{"compound": "CuCrTiS4", "space_group": "Cm", "method": "r2SCAN meta-GGA", "highest spin moment in any atom-centred sphere [μB]": 2.67}